| formula | symmetry | functional | remark | result |
|---|---|---|---|---|
| Ag1 Cu2 | P-3m1 | PBEsol+D3 | - | conventional cell volume 76.68 Å³; number of atoms in the cell 6 |
| Al5 Pt3 Y2 | Cmc21 | r²SCAN | - | conventional cell volume 721.6 Å³; number of formula units Z 4 |
| lutetium tantalate | P-4m2 | PW91 | - | conventional cell volume 67.58 Å³; number of atoms in the cell 6; volume per atom 11.26 Å³ |
| lead metagermanate | R-3 | rev-vdW-DF2 | - | conventional cell volume (hexagonal axes) 467.1 Å³; number of atoms in the cell 30 |
| Al3 Co2 Cu1 | P4/mmm | MS-B86bl | - | conventional cell volume 71.55 Å³; number of atoms in the cell 6; volume per atom 11.93 Å³ |
| Cs2 K1 O6 Os1 | C2/m | r²SCAN | - | conventional cell volume (40 atoms) 754.4 Å³; volume per atom 18.86 Å³ |
| Cu1 P1 Pt5 | P4/mmm | optPBE-vdW | - | conventional cell volume (7 atoms) 108.1 Å³ |
| Cd1 In2 S2 Se2 | F-43m | r²SCAN | - | conventional cell volume (Z = 8) 1400 Å³; volume per atom 25.00 Å³ |
| Bi1 Cl6 Cr1 | C2 | rVV10 | - | conventional cell volume 430.0 Å³; number of atoms in the cell 16 |
| Co2 Cu1 In4 | C2/m | PET-OMat-S (machine-learned potential) | doubtful: it relaxed to a cell whose proportions differ from the given one's by over 8% | conventional cell volume (14 atoms) 260.3 Å³ |
| Rb2Li2SeTe | P4mm | PBEsol | - | conventional cell volume 171.4 Å³; number of formula units Z 1 |
| Cl1 H1 Na2 | R-3m | PBEsol | - | conventional cell volume (hexagonal axes, 12 atoms) 217.8 Å³; volume per atom 18.15 Å³ |
| Au1 Sc1 | Pm-3m | HSE06 | - | conventional cell volume (2 atoms) 38.98 Å³; volume per atom 19.49 Å³ |
| Li2B12H12 | Fm-3 | r²SCAN | - | conventional cell volume 982.8 Å³; number of formula units Z 4 |
| LaYIr2Al | C2 | PBEsol | - | conventional cell volume (Z = 2) 206.5 Å³; volume per atom 20.65 Å³ |
| MoSnS4 | Pmmn | rev-vdW-DF2 | - | conventional cell volume 246.5 Å³; number of formula units Z 2 |
| potassium silver carbonate | P-6 | HSE06+D3 | - | conventional cell volume 90.36 Å³; number of formula units Z 1 |
| SnGe2O6 | C2 | SevenNet-0 (machine-learned potential) | - | conventional cell volume 280.5 Å³; number of atoms in the cell 18 |
| Ti2Ga | Cmcm | PET-OMat-S (machine-learned potential) | - | conventional cell volume (Z = 4) 195.4 Å³ |
| Ba3 Ra2 Se6 Sr1 | Cm | PET-MAD-S 1.6 (machine-learned potential) | - | conventional cell volume (24 atoms) 879.5 Å³; volume per atom 36.65 Å³ |
| MnAu8Zn5 | I-4 | r²SCAN | - | conventional cell volume 476.0 Å³; number of atoms in the cell 28 |
| Bi1 Cu1 Pb1 | F-43m | PBEsol | - | conventional cell volume 299.9 Å³; number of atoms in the cell 12 |
| ilmenite CdSnO3 | R-3 | SevenNet-l3i5+D3(BJ) (machine-learned potential) | - | conventional cell volume (hexagonal axes, 30 atoms) 399.6 Å³ |
| In1 W3 | Fm-3m | r²SCAN | - | conventional cell volume 267.2 Å³; number of atoms in the cell 16 |
| TiCuZn | P4/nmm | r²SCAN | - | conventional cell volume 84.48 Å³; number of atoms in the cell 6 |
| HfSiO4 | P2 | r²SCAN | - | conventional cell volume (18 atoms) 275.9 Å³; volume per atom 15.33 Å³ |
| Cu4 Ge1 Hg2 Sn1 Te8 | Amm2 | MACE-MPA-0 (machine-learned potential) | - | conventional cell volume 979.8 Å³; number of formula units Z 2 |
| Au1 Br3 Cs1 Cu1 | Ama2 | WC | - | conventional cell volume (24 atoms) 687.4 Å³; volume per atom 28.64 Å³ |
| AgSb(PO4)2 | P-3 | r²SCAN | - | conventional cell volume (Z = 1) 151.4 Å³ |
| tetragonal TiRh | - | r²SCAN | - | conventional cell volume (Z = 1) 29.44 Å³; volume per atom 14.72 Å³ |
| Ge1 Si1 Te3 | P-31m | r2SCAN+rVV10 | - | conventional cell volume (Z = 2) 291.2 Å³ |
| rutile nickel fluoride | - | MACE-MPA-0 (machine-learned potential) | - | conventional cell volume (6 atoms) 68.01 Å³ |